Computed values

At the r2SCAN+rVV10 level, C20H16Cd2N10O16 in P-1 shows a C24 of -0.1 GPa, a C25 of 4.3 GPa, a C26 of -13.8 GPa, a C34 of 7.9 GPa, a C35 of 9.1 GPa and a C36 of 1.2 GPa. According to PET-OMat-S (machine-learned potential), Rb₃Bi₃Te₂SSe₃ in Cm, monoclinic has a min. optical phonon freq. at Γ (imag. as negative) of 33.65 cm-1.